compound, symmetry, method, result
Ag2MgZr2F14 (silver magnesium zirconium fluoride), "C2/m, No. 12", r2SCAN shifted to the HSE06 gap, direct-transition absorption onset at α = 1 × 10⁴ cm⁻¹ 3.06 eV; calculated optical absorption onset relative to Eg 0.07 eV; direct-transition absorption onset at α = 10 × 10⁴ cm⁻¹ 3.23 eV; coefficient of direct absorption for 589 nm light 0.00 per μm; ideal solar cell efficiency for a 0.5 μm thick absorber with direct absorption only 3.8 %
NbPt9Zn2, P4/mmm, r2SCAN, ΔEf -0.53 eV atom⁻¹
intermetallic Sc3MgCd4, "I4/mmm, No. 139", r2SCAN, mean atomic volume 21.3 Å³/atom
microcline (KAlSi3O8), -, r2SCAN, mean atomic volume 14.0 Å³/atom